First-principles data

formula; space group; functional; result
CuP; F-43m, No. 216; r2SCAN; "unit-cell volume 137.0 Å³; number of atoms in the cell 8"
ordered Mg0.75Cd0.25Te; Pm-3m, No. 221; LDA; "unit-cell volume (8 atoms) 209.2 Å³; volume per atom 26.15 Å³"
CaYPdAg; F-43m, No. 216; TPSS; unit-cell volume (Z = 4) 361.4 Å³
SrNiN; P4_2/mmc, No. 131; r2SCAN; "unit-cell volume 99.24 Å³; number of atoms in the cell 6; volume per atom 16.54 Å³"
Na2CdSnBr6; R3, No. 146; PET-MAD-S 1.6 (machine-learned potential); unit-cell volume (hexagonal axes, Z = 3) 923.6 Å³
NaCuO2; C2/m, No. 12; r2SCAN; "unit-cell volume 90.64 Å³; number of atoms in the cell 8; volume per atom 11.33 Å³"
HfZr3C4; I4/mmm; PET-MAD-S 1.6 (machine-learned potential); "unit-cell volume 208.1 Å³; number of formula units Z 2; volume per atom 13.01 Å³"
Ge2Si; Imma, No. 74; HSE06; "unit-cell volume 262.8 Å³; number of atoms in the cell 12"